Formula, Space group, System, Functional, D(E) averaged from about 0.2 eV below to about 0.2 eV above EF [states/eV per atom]
ThAsS, P4/nmm, "(101) surface, 7.2 Å film", DFT (r2SCAN), 0.432